Simulation summary

Sr2Pt4InSn3 in P-4m2 by DFT (r2SCAN) → Pt 5d orbital occupancy per atom 9.2, band center ε_5d − EF of occupied Pt states -3.32 eV, In 5s orbital occupancy per atom 1.3, band center ε_5s − EF of occupied In states -5.78 eV, In 5p orbital occupancy per atom 2.2, band center ε_5p − EF of occupied In states -3.23 eV